Calculated properties

Calculations on W3Se4STe (space group P1) with GFN1-xTB (tight binding) (remark: doubtful: it relaxed to a cell whose proportions differ from the given one's by over 8%) yield a unit cell volume of 165.9 Å³, a number of formula units Z of 1 and a volume per atom of 18.43 Å³.
With DFT-r2SCAN, we obtain for monoclinic InAsTe₃ (space group P2₁/m) a unit cell volume of 312.5 Å³ and a number of atoms in the cell of 10.
With GFN1-xTB (tight binding), we obtain for orthorhombic ZrTi₃O₈ (space group Cmmm) a unit cell volume of 234.4 Å³, a number of formula units Z of 2 and a volume per atom of 9.767 Å³.
Calculations on orthorhombic InCuO (space group Cmme) with MACE-MPA-0 (machine-learned potential) yield a unit cell volume (Z = 4) of 212.0 Å³.
With PET-OMat-S (machine-learned potential), we obtain for InGa2Sb3 (space group I-4m2) a unit cell volume of 385.6 Å³ and a number of atoms in the cell of 12.
With DFT-r2SCAN, we obtain for cubic MgIn₅S₈ (space group F4̄3m) a unit cell volume (Z = 4) of 1300 Å³.
Calculations on tetragonal LiPtH (space group P4/mmm) with DFT-HSE06 yield a unit cell volume (3 atoms) of 30.41 Å³ and a volume per atom of 10.14 Å³.
With DFT-PBEsol, we obtain for CoCu (space group P-6m2) a unit cell volume (2 atoms) of 21.79 Å³ and a volume per atom of 10.90 Å³.
Calculations on Mg3Hg2ZnS6 (space group P3m1) with DFT-r2SCAN yield a unit cell volume of 279.1 Å³ and a number of formula units Z of 1.
Calculations on orthorhombic Cr₃CAs (space group Cmcm) with DFT-r2SCAN yield a unit cell volume of 251.6 Å³ and a number of formula units Z of 4.
Calculations on tetragonal Sr₂AlO₃H (space group I4mm) with PET-OMat-S (machine-learned potential) yield a unit cell volume (Z = 2) of 185.4 Å³ and a volume per atom of 13.24 Å³.
Calculations on tetragonal MnPd₇Ge₂ (space group I4/mmm) with DFT-r2SCAN yield a unit cell volume of 315.8 Å³ and a number of atoms in the cell of 20.